Calculated properties

With hybrid DFT (HSE06), we obtain for Cs2CrI4 (cesium chromium iodide) (I4/mmm) a magnitude of the largest Cr magnetic moment within atomic spheres of 3.75 Bohr magnetons. Calculations on YB5O9 (P2_1/c) with DFT (r2SCAN) yield a calculated smallest direct gap of 6.17 eV. With rVV10, we obtain for Lu2PbBr2 (lutetium lead bromide) (R-3m) (at the lattice parameters of Lu2PbCl2) a lowest zone-center optical phonon frequency (negative if imaginary) of 72.30 1/cm. Calculations on TbPdGe2 (terbium palladium germanide) (Immm) with DFT (r2SCAN) yield a partial DOS of Tb 5d states at E_F per eV and Tb atom of 0.48, a partial DOS of Pd 4d states at E_F per eV and Pd atom of 0.19, a partial DOS of Ge 4s states at E_F per eV and Ge atom of 0.039 and a partial DOS of Ge 4p states at E_F per eV and Ge atom of 0.25. With r²SCAN+rVV10, we obtain for FrCuNpSe3 (francium copper neptunium selenide) (Cmcm) a m*_DOS (electrons) of 5.5 mₑ, a CB effective density of states at 300 K of 3.2e+20 cm⁻³, a ΔE to next CB (same spin) of 0.01 eV, an effective mass of a hole (m*_h) of 1.5 mₑ, a valence-band density-of-states effective mass of 3.6 mₑ and an effective density of states in the valence band at 300 K of 1.7e+20 cm⁻³. With hybrid DFT (HSE06), we obtain for BaYbSi4N7 (P6_3mc) a calculated smallest direct gap of 3.58 eV. Calculations on RbLi2P (rubidium lithium phosphide) (Pmmn) with DFT (r2SCAN) yield an avg. Bader charge (Rb) of 0.71 e, an avg. Bader charge (Li) of 0.85 e and an avg. Bader charge (P) of -2.41 e. With DFT (r2SCAN), we obtain for Mn5Pt6Al intermetallic (Cmmm) a heat of formation of -0.80 eV per atom. Calculations on Sr4BiAsN (Cmcm) with r²SCAN+rVV10 yield a magnitude of e²qQ/h at the As site of 15.9 MHz, a frequency of the uppermost As NQR line of 8.03 MHz, an EFG V_zz (N) of 0.40 ×10²¹ V/m², an electric field gradient asymmetry η at the nitrogen nucleus of 0.05, a magnitude of e²qQ/h at the N site of 0.198 MHz and a frequency of the uppermost N NQR line of 0.151 MHz. Calculations on an O_S center in WC-type HfS (substitution level 1/18) with DFT (r2SCAN) yield a N(E) within ~0.4 eV of E_F of 0.089 states/eV per atom. Calculations on CaYPt2 intermetallic (P4/mmm) with PBEsol + SOC yield a plasma frequency ω_p of 5.8 eV, an rms Fermi velocity of 0.79 ×10⁶ m/s, a D(E_F) including both spins of 0.43 per eV per atom, a total e–ph coupling constant of 0.23, a transport e-ph coupling strength (λ_tr) of 0.25 and an energy below which phonons contribute 50% of the transport coupling constant λ_tr of 7.6 meV. Calculations on Rb3CmBr6 (P2_1/c) with r²SCAN+rVV10 yield a magnitude of the Cm spin magnetic moment with spin-orbit coupling of 6.58 Bohr magnetons and a total spin magnetization with SOC of 6.84 μB per formula unit.